| Crystal | Symmetry | Case | Method | Remark | Result | lab value |
|---|---|---|---|---|---|---|
| Ca2La3Sb3 | P63/mcm | - | r2SCAN+rVV10 | - | convex hull distance ΔE_hull 58 meV/atom; E_coh 4.33 eV per atom; DOS at the Fermi level 0.39 per eV per atom; unrenormalised electronic heat capacity coefficient 7.28 mJ/(mol K²); density ρ 5.66 g/cm³; formation enthalpy with spin-orbit coupling -1.146 eV per atom | - |
| YCuO3 | Pbcm | - | DFT (r2SCAN) | - | CV at 50 K 11.5 J/(mol K); CV at 100 K 37.0 J/(mol K); CV at 200 K 75.0 J/(mol K); CV at 298 K 95.5 J/(mol K); CV at 600 K 115.5 J/(mol K); CV at 1000 K 121.5 J/(mol K) | - |
| Mo6BaTe3S3 | P-6 | - | r2SCAN+rVV10 | - | convex hull distance ΔE_hull 24 meV/atom; E_coh 4.98 eV per atom; DOS at the Fermi level 0.013 per eV per atom; unrenormalised electronic heat capacity coefficient 0.4 mJ/(mol K²); density ρ 6.14 g/cm³; formation enthalpy with spin-orbit coupling -0.749 eV per atom | - |
| Ta2NbP3 | R32 | - | PBEsol+DMFT | - | linear specific heat coefficient γ 2.400 mJ/(mol K²) | - |
| TaWSe4 | P-6m2 | - | r2SCAN+rVV10 | - | convex hull distance ΔE_hull 15 meV/atom; E_coh 5.35 eV per atom; DOS at the Fermi level 0.25 per eV per atom; unrenormalised electronic heat capacity coefficient 3.54 mJ/(mol K²); density ρ 8.77 g/cm³; formation enthalpy with spin-orbit coupling -0.748 eV per atom | W0.50Ta0.50Se2 (alloy, CdCl2 type, R-3m): density = 8.999 g/cm³ (powder, X-ray density) |
| InAlO3 | P63/mmc | - | r2SCAN+rVV10, quasi-harmonic to first order, at constant pressure, with the electrons' part, if any | - | r2SCAN isobaric heat capacity at 300 K 90.5 J/(mol K) | - |
| A15 V3Ge | Pm-3n | - | PBEsol+DMFT | - | linear specific heat coefficient γ 24.068 mJ/(mol K²) | Sommerfeld coefficient = 30 mJ/(mol K²) |
| amorphous Sb20Ge14Se50Te16 | - | - | r2SCAN+rVV10 | a learned potential made the glass | vibrational entropy at 300 K 5.32 k_B per atom; phonon zero-point energy 23.6 meV/atom | - |
| Ni2Sc5Y | Cmcm | - | DFT (r2SCAN) | - | convex hull distance ΔE_hull 93 meV/atom; E_coh 4.36 eV per atom; DOS at the Fermi level 0.95 per eV per atom; unrenormalised electronic heat capacity coefficient 17.92 mJ/(mol K²); density ρ 4.08 g/cm³ | - |
| FeIr4Zn | P4/mmm | - | PBEsol+DMFT | not the ground state | linear specific heat coefficient γ 23.148 mJ/(mol K²) | - |
| amorphous As12Te50S38 | - | - | r2SCAN+rVV10 | a learned potential made the glass | vibrational entropy at 300 K 5.14 k_B per atom; phonon zero-point energy 26.9 meV/atom | - |
| marcasite-type RuSb2 | - | - | DFT (r2SCAN) | - | CV at 50 K 19.5 J/(mol K); CV at 100 K 48.0 J/(mol K); CV at 200 K 66.3 J/(mol K); CV at 298 K 70.8 J/(mol K); CV at 600 K 73.8 J/(mol K); CV at 1000 K 74.4 J/(mol K) | - |
| PdCoLaP2 (110) surface | P4/nmm | film thickness 4.1 Å | PBEsol+DMFT | - | linear specific heat coefficient γ 6.560 mJ/(mol K²) | - |
| GeP2S6 | R3 | - | r2SCAN+rVV10 | - | S_vib at 50 K 19.8 J/(mol K); S_vib at 100 K 67.5 J/(mol K); S_vib at 200 K 158.4 J/(mol K); S_vib at 298 K 229.5 J/(mol K); S_vib at 600 K 371.7 J/(mol K); S_vib at 1000 K 483.3 J/(mol K) | - |
| kappa-Mo4Hf9Si | - | - | DFT (r2SCAN) | - | convex hull distance ΔE_hull 9 meV/atom; E_coh 6.26 eV per atom; DOS at the Fermi level 0.60 per eV per atom; unrenormalised electronic heat capacity coefficient 19.9 mJ/(mol K²); density ρ 12 g/cm³; formation enthalpy with spin-orbit coupling -0.235 eV per atom | - |
| BaIrAgIn2 | P4/mmm | - | DFT (r2SCAN) | - | convex hull distance ΔE_hull 102 meV/atom; E_coh 3.67 eV per atom; DOS at the Fermi level 0.34 per eV per atom; unrenormalised electronic heat capacity coefficient 4.05 mJ/(mol K²); density ρ 7.88 g/cm³; formation enthalpy with spin-orbit coupling -0.301 eV per atom | - |